Simulation summary

Ta$_{2}$NbO$_{8}$ (P-1) by r2SCAN meta-GGA → volume of the unit cell 292.4 Å³, number of formula units Z 2
CsKSiAs$_{2}$ (C2/m) by r2SCAN+rVV10 → volume of the unit cell 641.8 Å³, number of atoms in the cell 20
Sc$_{2}$Zr$_{5}$In (Amm2) by r2SCAN meta-GGA → volume of the unit cell (Z = 2) 372.3 Å³
PrHBr$_{2}$ (P6$_{3}$/mmc) by DFT (PBE) → volume of the unit cell 228.0 Å³, number of formula units Z 2
MgMnN$_{2}$ (Pnma) by r2SCAN meta-GGA → volume of the unit cell (16 atoms) 171.8 Å³
In2GaAlAs3P (Cm) by PET-OMat-S (machine-learned potential) → volume of the unit cell 411.2 Å³, number of formula units Z 2
ordered LaGa$_{0.8}$Al$_{0.2}$ (P4/mmm) by DFT (PBEsol) → volume of the unit cell (10 atoms) 257.4 Å³
BaAg2HfTeS2Se (P1) by DFT (PBEsol) → volume of the unit cell (8 atoms) 214.4 Å³
gallium suboxide (P-3m1) by r2SCANh → volume of the unit cell 47.19 Å³, number of formula units Z 1
molybdenum oxydichloride (Cm) by r2SCAN+U+rVV10 → volume of the unit cell (Z = 4) 317.8 Å³, volume per atom 19.86 Å³
SrGa$_{4}$ (I4/mmm) by MACE-MPA-0 (machine-learned potential) → volume of the unit cell 218.1 Å³, number of atoms in the cell 10, volume per atom 21.81 Å³
CdPtCl$_{6}$ (R-3) by r2SCAN+rVV10 → volume of the unit cell (hexagonal axes, Z = 3) 540.2 Å³
Hg$_{4}$ZnSTe$_{4}$ (Cm) by r2SCAN meta-GGA → volume of the unit cell 637.1 Å³, number of formula units Z 2, volume per atom 31.86 Å³
Zr$_{4}$Cu$_{3}$In (P4/mmm) by r2SCAN meta-GGA → volume of the unit cell 146.6 Å³, number of atoms in the cell 8, volume per atom 18.33 Å³
NbZrSi$_{2}$O$_{8}$ (I-4m2) by PET-OMat-S (machine-learned potential) → volume of the unit cell 266.5 Å³, number of atoms in the cell 24
In$_{2}$Al$_{4}$As$_{5}$Bi (P3m1) by OFR2 → volume of the unit cell 309.3 Å³, number of atoms in the cell 12
WMoCSi (Pmm2) by DFT-LDA → volume of the unit cell 49.80 Å³, number of formula units Z 1
silicon carbide (Imm2) by PET-OMat-S (machine-learned potential) → volume of the unit cell (Z = 6) 132.1 Å³
CuNbO$_{3}$ (R3c) by SevenNet-l3i5 (machine-learned potential) → volume of the unit cell (hexagonal axes, Z = 6) 345.6 Å³
GeS2F12 (Pnnm) by optB86b-vdW → volume of the unit cell 423.3 Å³, number of atoms in the cell 30, volume per atom 14.11 Å³
Ta$_{4}$Nb$_{2}$C$_{3}$ (P31m) by SevenNet-l3i5 (machine-learned potential) → volume of the unit cell (9 atoms) 127.2 Å³, volume per atom 14.14 Å³
Cs$_{2}$KMgF$_{6}$ (Fm-3m) by r2SCAN meta-GGA → volume of the unit cell (Z = 4) 748.0 Å³
lithium nickel oxide (C2/m) by r2SCAN+rVV10 → volume of the unit cell 65.60 Å³, number of atoms in the cell 8
zinc telluride by PET-OMAD-S (machine-learned potential) → volume of the unit cell 224.1 Å³, number of atoms in the cell 8
La$_{3}$Pd$_{3}$SbP$_{2}$ (P6$_{3}$mc) by r2SCAN meta-GGA → volume of the unit cell 408.8 Å³, number of atoms in the cell 18
In$_{3}$Ga$_{2}$P$_{5}$ (I-4m2) by DFT (PBEsol) → volume of the unit cell 463.7 Å³, number of formula units Z 2
AlB$_{3}$P$_{2}$Sb$_{2}$ (Cmm2) by PET-OMat-S (machine-learned potential) → volume of the unit cell 275.9 Å³, number of atoms in the cell 16
Nb$_{6}$CN$_{5}$ (Amm2) by N12 → volume of the unit cell (Z = 2) 269.3 Å³
iridium (Fd-3m) by GFN1-xTB (tight binding) → volume of the unit cell (24 atoms) 392.1 Å³
BaCa(SO$_{4}$)$_{2}$ (P321) by r2SCAN meta-GGA → volume of the unit cell 188.9 Å³, number of formula units Z 1
Zn2TiSnO6 (R3) by HSE06 hybrid DFT → volume of the unit cell (hexagonal axes) 322.0 Å³, number of formula units Z 3
antiperovskite Mn3AlN (Pm-3m) by DFT (PBE) → volume of the unit cell 53.49 Å³, number of atoms in the cell 5